[r2SCAN + SOC] NbCrIr6 [P-6m2]: magnetic anisotropy constant K = 3.94 MJ/m³, magneto-crystalline anisotropy energy E_MCA = 2.8 meV per magnetic atom